Calculated properties

Compound, Symmetry, Functional, Result, lab value
SrCo2Ge2, I4/mmm, r2SCAN, ρ 6.50 g/cm^3; signed distance to the hull of all other phases (positive above) -19 meV per atom; energy of cohesion 4.16 eV/atom; DOS(EF) 0.29 per eV per atom, -
RbNa2AlH6, #160, r2SCAN, ρ 2.12 g/cm^3; signed distance to the hull of all other phases (positive above) 29 meV per atom; energy of cohesion 2.32 eV/atom, -
RbYTe2, P63/mmc, r²SCAN+rVV10, ρ 4.85 g/cm^3; signed distance to the hull of all other phases (positive above) -137 meV per atom; energy of cohesion 4.20 eV/atom, -
K4CdAs2, R-3m, r2SCAN, ρ 2.58 g/cm^3; signed distance to the hull of all other phases (positive above) -49 meV per atom; energy of cohesion 2.01 eV/atom, -
MoTeO6, Pc, r2SCAN, ρ 5.50 g/cm^3; signed distance to the hull of all other phases (positive above) 26 meV per atom; energy of cohesion 4.59 eV/atom, -
Sr2AsBr, #166, r2SCAN, ρ 4.12 g/cm^3; signed distance to the hull of all other phases (positive above) -39 meV per atom, -
Ni2In-type Co2Ge, -, r2SCAN, ρ 9.16 g/cm^3; signed distance to the hull of all other phases (positive above) 138 meV per atom; energy of cohesion 4.38 eV/atom; DOS(EF) 0.62 per eV per atom, "density 8.91 g/cm³ (hexagonal, theoretical)"
CsCaBr2Cl, #63, PBE, ρ 3.40 g/cm^3; signed distance to the hull of all other phases (positive above) 15 meV per atom; energy of cohesion 3.46 eV/atom, -